Q: What does PBEsol give for AgPd4NiSn2 [Amm2]?
A: The unit-cell volume (16 atoms) is 248.5 Å³.

Task: estimate the PBE result for rhombohedral ScInN2 [R3m].
Answer: unit-cell volume (hexagonal axes) 184.0 Å³, number of formula units Z 3 and volume per atom 15.33 Å³